DFT results

Formula, Space group, Method, Result
BaMg3BiSb2Te, P-3m1, optB86b-vdW, unit cell volume (16 atoms) 531.0 Å³; volume per atom 33.19 Å³
Hf-Nb-Sn compound Hf2NbSn, #123, PET-OMat-S (machine-learned potential), unit cell volume (Z = 1) 83.93 Å³; volume per atom 20.98 Å³
LaNiO6I, P312, mBEEF, unit cell volume (Z = 1) 121.0 Å³
RuNbO5, P2/c, r2SCAN+rVV10, unit cell volume (Z = 4) 312.2 Å³
HfZrPtSe3STe2, #8, rVV10, unit cell volume (Z = 2) 466.4 Å³
L12 FePd3, Pm-3m, optB88-vdW, unit cell volume (Z = 1) 58.68 Å³
Mg5Al7O16, P2/m, r2SCAN meta-GGA, unit cell volume 269.4 Å³; number of atoms in the cell 28; volume per atom 9.620 Å³
ordered Ge0.125Si0.875, #38, GFN1-xTB (tight binding), unit cell volume 356.2 Å³; number of atoms in the cell 16
Fe2Co, Fmmm, SevenNet-0 (machine-learned potential), unit cell volume 132.5 Å³; number of formula units Z 4
D019 YAl3, -, DFT-LDA, unit cell volume (8 atoms) 149.0 Å³
magnesium scandium oxide (MgSc2O4), #74, BEEF-vdW, unit cell volume 340.7 Å³; number of atoms in the cell 28
barium silver silicide (Ba2AgSi), #38, r2SCAN meta-GGA, unit cell volume 273.4 Å³; number of formula units Z 2